Cs2FeGaS4 (No. 12); r2SCAN; theoretical band gap: 1.68 eV
ScYN2 (P4/nmm), on the lattice of ScInN2; HSE06; theoretical band gap: 0.86 eV
K6VAsTe3 (No. 186); r2SCANh; theoretical band gap: 1.59 eV
TlCuS (No. 62); HSE06; theoretical band gap: 1.29 eV
smithsonite (ZnCO3) (R-3c); PBE0@PBE; theoretical band gap: 6.68 eV
NaInSe2 (No. 166); HSE06@PBE; theoretical band gap: 1.80 eV
GaAl2P3 (No. 119), +0.8% uniaxial strain along [001]; r2SCAN+D3(BJ); theoretical band gap: 1.89 eV
zinc-blende InP, at 6 GPa; HSE06@PBE; theoretical band gap: 1.81 eV [measured: InP (F-43m) at ambient pressure: band gap 1.35 eV (300 K)]
MoTe2, two-dimensional (2D) nanosheet, +4.5% uniaxial strain in its plane, at right angles to a shortest lattice vector; r2SCAN; theoretical band gap: 0.96 eV
SnSi5 (No. 12); HSE06@PBE; theoretical band gap: 0.65 eV
LuSn2 (Cmcm); r2SCAN; theoretical band gap: 0.00 eV
SnWO5 (No. 107), at 5 GPa; LDA; theoretical band gap: 2.15 eV